Simulation summary

1. ZnCrO(PO4) (C2/c): r²SCAN+U density 4.22 g/cm³